{"compound": "Ba2GeSe2S2(001) slab", "space_group": "No. 11", "system": "terminated by Ba over S", "method": "r²SCAN+rVV10", "outward shift δz of outer Ba atoms with respect to mid-slab [angstrom]": -0.36}
{"compound": "Pd5SbP", "space_group": "P4/mmm", "method": "r2SCAN", "CIELAB lightness L*": 78, "a* coordinate in CIELAB color space": -1, "b* coordinate in CIELAB colour space": 2, "chroma (C*_ab)": 3}
{"compound": "Ti2Ni2Ga", "space_group": "No. 127", "method": "r2SCAN", "CIELAB lightness L*": 81, "a* coordinate in CIELAB color space": 2, "b* coordinate in CIELAB colour space": 0.00, "chroma (C*_ab)": 2}
{"compound": "ScMg2Zr2", "space_group": "No. 139", "method": "r2SCAN", "wavelength of the dip in R(λ) [nm]": 410, "R_min at the reflectivity dip [%]": 54}
{"compound": "TaRhAu2", "space_group": "No. 123", "method": "PBEsol", "Debye temperature Θ_D from the average sound velocity [K]": 232.1}
{"compound": "V2FeAl", "space_group": "F-43m", "method": "r2SCAN", "rigidity modulus [GPa]": 93, "elastic modulus [GPa]": 229}
{"compound": "MgSb4Se7", "space_group": "No. 12", "method": "r²SCAN+rVV10", "rate of change of the band gap with pressure [meV/GPa]": -34.1, "theoretical ∂E_g/∂(ln V) [eV]": 0.99, "theoretical dE_g^dir/d ln V [eV]": 0.99, "K [GPa]": 29.0}
{"compound": "beta-NaFeO2-type lithium gallium diselenide", "method": "PBE", "theoretical E_g [eV]": 2.07, "measured": "band gap = 3.34 eV (single crystal, 298 K)"}